First-principles data

Q: What does r²SCAN with HSE06 band edges give for interstitial N in ScGa7N8 [Cm]?
A: The ZPL (e⁻ capture at q = +2) is 2.33 eV, the reorganization energy for electron capture by the q = +2 defect is 0.68 eV, the peak photon energy emitted if electron capture by the +2 charge state is radiative is 1.65 eV and the PL band width W(300 K) for electron capture by the +2 state is 0.73 eV.

Task: estimate the r2SCAN result for Y2NiCu3Ga4 [P-4m2, No. 115].
Answer: orbital-resolved DOS at E_F for Y 4d (eV⁻¹ per Y atom) 0.81, orbital-resolved DOS at E_F for Ni 3d (eV⁻¹ per Ni atom) 0.74, orbital-resolved DOS at E_F for Cu 3d (eV⁻¹ per Cu atom) 0.12, orbital-resolved DOS at E_F for Ga 4s (eV⁻¹ per Ga atom) 0.035 and orbital-resolved DOS at E_F for Ga 4p (eV⁻¹ per Ga atom) 0.42

Q: What does r2SCAN give for Zr2VSi2 [P4/mbm, No. 127]?
A: The incompressibility is 145 GPa.

Task: estimate the r2SCAN result for SrCa2P2 [P-3m1, No. 164].
Answer: magnetization M 0.00 μB per atom

Q: What does r2SCAN give for the (011) surface of Sc5AsS4 [Immm] (ending in half a plane of Sc over S, Sc, S, Sc and As)?
A: The workfunction is 2.35 eV.

Q: What does r²SCAN+rVV10 give for amorphous Zr58Hf42 oxynitride with 30% N (remark: a learned potential made the glass; this method failed its lab check; its conductivities tend to be low)?
A: The κ_AF(300 K) is 0.915 W/(m·K) and the thermal diffusivity a (T = 300 K) is 0.366 mm²/s.

Task: estimate the r2SCAN result for TaPdPt2 [Pmmn, No. 59].
Answer: shear modulus 97 GPa and Young's modulus E 259 GPa

Task: estimate the r²SCAN with HSE06 band edges result for Cr3Si on Si(001), with segregated Zn (remark: this method failed its lab check).
Answer: Φ_Bn 0.64 eV and Φ_Bp 0.48 eV

Q: What does r²SCAN+DMFT at 600 K with a fixed double counting give for Mn2AlGe [I4/mmm, No. 139] (double counting: fixed, kelvin: 600)?
A: The proportion of states on the magnetic ions at the poorer edge of the DMFT band gap, defined as 0 if the gap is absent or set by a broad band is 0.00 %.

Q: What does r2SCAN give for LaCo2Ge2 [I4/mmm, No. 139]?
A: The first-neighbor distance r(Co–Ge) is 2.36 Å and the first-neighbor distance r(La–Ge) is 3.24 Å.

Task: estimate the r2SCAN result for Sc4CP2 [Pbam, No. 55].
Answer: elastic tensor component C44 68.6 GPa, elastic tensor component C55 70.2 GPa and elastic tensor component C66 71.9 GPa

Task: estimate the HSE06+SOC result for conduction-band electrons in ZnIr2Se4 [Fd-3m, No. 227].
Answer: max. power factor/τ (T = 300 K) 17 ×10¹⁰ W/(m K² s), max. power factor/τ (T = 600 K) 56 ×10¹⁰ W/(m K² s) and max. power factor/τ (T = 900 K) 99 ×10¹⁰ W/(m K² s)

Q: What does r2SCAN give for PrCd3P3 [P63/mmc, No. 194] (temperature: 300 K)?
A: The median group velocity of heat-carrying phonons along the direction of lowest thermal conductivity is 1.4 km s⁻¹ and the median phonon scattering time for heat-carrying modes in the direction of poorest heat conduction is 5.1 ps.

Q: What does r2SCAN give for RaSr2PbTe4 [Pmmm, No. 47]?
A: The mass per unit volume is 5.85 g cm⁻³, the energy relative to competing phases is 37 meV atom⁻¹ and the E_coh is 3.73 eV atom⁻¹.

Q: What does G0W0@HSE06 give for post-perovskite iron(III) oxide?
A: The smallest direct QP gap between same-spin bands from one-shot GW on HSE06 is 2.84 eV, the exchange splitting of the conduction band minimum from G0W0 on top of HSE06 is 0.24 eV, the HSE06+G0W0 band gap is 2.63 eV and the valence band edge spin splitting (HSE06+G0W0) is 0.38 eV.
In the lab, Fe2O3 (R-3c) shows a band gap of 2.3 eV.

Task: estimate the r²SCAN+rVV10 result for K4TlAt5 [I4/mmm, No. 139].
Answer: avg. Bader vol. (K) 23.3 Å^3, avg. Bader vol. (Tl) 35.1 Å^3 and avg. Bader vol. (At) 65.9 Å^3